- InTe (indium telluride) (#225), (311) surface plane: r²SCAN+rVV10 surface formation energy 0.44 J/m2
- La$_{4}$Cu$_{3}$O$_{4}$Se$_{4}$ (#121): r²SCAN volume-specific absorption cross-section σ$_{abs}$/V of a small sphere in H₂O (400–700 nm) 1.9 μm²/μm³, volume-specific absorption cross-section σ$_{abs}$/V of a small sphere in H₂O (700–1350 nm) 1.3 μm²/μm³
- HfZrPtCo intermetallic (#216): r²SCAN density of states N(E) averaged over approximately E$_{F}$ ± 0.2 eV 0.887 states/eV per atom, average v$_{F}$ 3.341 10⁵ m/s, spin polarization near E$_{F}$ -14.49 %, Voigt–Reuss–Hill shear modulus 46.39 GPa, aggregate Young's modulus Y (VRH) 127.1 GPa, C11 207.1 GPa
- TeO$_{2}$ (#15): r²SCAN+rVV10 vibrational free energy F$_{vib}$ at T = 50 K 64 meV per atom, vibrational free energy F$_{vib}$ at T = 100 K 62 meV per atom, vibrational free energy F$_{vib}$ at T = 200 K 50 meV per atom, vibrational free energy F$_{vib}$ at T = 298 K 30 meV per atom, vibrational free energy F$_{vib}$ at T = 600 K -66 meV per atom, vibrational free energy F$_{vib}$ at T = 1000 K -248 meV per atom
- HfTiOS (#160): PBEsol lowest ω$_{opt}$(Γ) (< 0 if imaginary) 169.3 cm^-1
- LiAgSc2Se4 (P2/m): r²SCAN electron effective mass at 19° from the a axis 0.79 m_e, effective electron mass in the b direction 0.87 m_e, electron effective mass in a direction tilted 19 degrees from the perpendicular to the ab plane 1.2 m_e
- Sr$_{3}$Nb$_{2}$MoO$_{9}$ (strontium niobium molybdenum oxide) (#164): r²SCAN+U d$_{NN}$(Nb–O) 1.96 Å, d$_{NN}$(Mo–O) 2.07 Å, d$_{NN}$(Sr–O) 2.84 Å
- CaCdSbI (R-3m): r²SCAN+rVV10 E$_{exf}$ per unit area 11.2 meV/Å^2, E$_{exfoliation}$ 26 meV per atom, depth of the monolayer valence band maximum below the vacuum level 5.03 eV, electron affinity of the monolayer 3.90 eV
- PtAu$_{3}$Ga$_{2}$ intermetallic (#36): r²SCAN ε$_{2}$^inter(3 eV) 11, ε$_{2}$^inter(5 eV) 6.3
- BaSrSbI (#160): r²SCAN+rVV10 E above hull 47 meV per atom, cohesive energy per atom 3.69 eV per atom, D$_{calc}$ 4.62 g/cc, formation energy with SOC -1.575 eV per atom
- Cr2ZnC (R-3m): PBEsol+DMFT maximum long-time d-shell magnetic moment in the paramagnetic phase 0.432 Bohr magnetons, largest instantaneous d-shell magnetic moment 1.976 Bohr magnetons, quasiparticle mass enhancement 1.410
- K$_{2}$ZrTeS$_{2}$ (#63): r²SCAN+rVV10 average Bader volume of K 22.7 Å3, average Bader volume of Zr 14.4 Å3, average Bader volume of Te 56.9 Å3, average Bader volume of S 33.5 Å3
- BaIn$_{3}$Al intermetallic (#107): r²SCAN bare Drude plasma energy 3.95 eV, lowest principal unscreened plasma frequency 2.50 eV, lowest plasmon frequency 10.80 eV, α$_{s}$ (opaque sample) 38 %, visible light transmittance of a 10 nm film 16 %, spectral width of the hyperbolic regime 0.21 eV
- YNi3Cu9 (C2/m): r²SCAN 4d-projected electron count per Y site in the occupied bands 2.2, centroid of the occupied Y 4d PDOS (E$_{F}$ = 0) -3.15 eV, 3d-projected electron count per Ni site in the occupied bands 9.0, centroid of the occupied Ni 3d PDOS (E$_{F}$ = 0) -1.70 eV, 3d-projected electron count per Cu site in the occupied bands 9.8, centroid of the occupied Cu 3d PDOS (E$_{F}$ = 0) -3.10 eV
- Ac3VN5 (I4/mcm): r²SCAN formation energy per atom -1.36 eV per atom
- YAgOTe (P4/nmm): r²SCAN + SOC carrier concentration n = p in the undoped material at 900 K 7.7e+15 per cm³
- ScHfC (Pmmn): r²SCAN average interband ε₂ between 800 and 2500 nm 20
- Sc5MnCu4 (P4/mmm), (110) surface, 9.0 Å film: r²SCAN+rVV10 surface formation energy 1.48 J/m2
- Ba$_{3}$As$_{2}$O$_{8}$(01-12)/SrF$_{2}$(110): r²SCAN+rVV10 with HSE06 band edges valence band offset E$_{v}$(Ba$_{3}$As$_{2}$O$_{8}$) − E$_{v}$(SrF$_{2}$) 2.41 eV, conduction band offset E$_{c}$(Ba$_{3}$As$_{2}$O$_{8}$) − E$_{c}$(SrF$_{2}$) -0.39 eV
- Y$_{2}$TiSnO$_{7}$ (yttrium titanium tin oxide) (#74): r²SCAN atomic volume 12.2 Å³ per atom
- Ca$_{2}$RhZn$_{3}$ intermetallic (#194): r²SCAN (remark: metallic, and in good metals electrons carry most of the heat) Pugh ratio (K/G) 2.21, compressional wave velocity 4.44 km s⁻¹, transverse acoustic velocity 2.36 km s⁻¹, v$_{m}$ 2.63 km s⁻¹, θ$_{D}$ 296 K, minimum lattice thermal conductivity κ$_{min}$ 0.72 W/m·K
- BaYAuSe$_{3}$ (barium yttrium gold selenide) (#12): the RPA on the volume (on r²SCAN's orbitals) RPA atomic volume 29.81 Å³ per atom
- Mg$_{5}$Ag$_{4}$Ga intermetallic (#123): r²SCAN (remark: metallic, and in good metals electrons carry most of the heat) Pugh ratio (K/G) 2.62, compressional wave velocity 4.21 km s⁻¹, transverse acoustic velocity 2.12 km s⁻¹, v$_{m}$ 2.37 km s⁻¹, θ$_{D}$ 269 K, minimum lattice thermal conductivity κ$_{min}$ 0.68 W/m·K
- KNaCu$_{2}$Se$_{2}$ (potassium sodium copper selenide) (#164): LDA directionally averaged hole effective mass (harmonic mean) 0.163 m_e, Voigt–Reuss–Hill shear modulus 26.55 GPa, aggregate Young's modulus Y (VRH) 66.96 GPa, C11 130.7 GPa, C12 54.97 GPa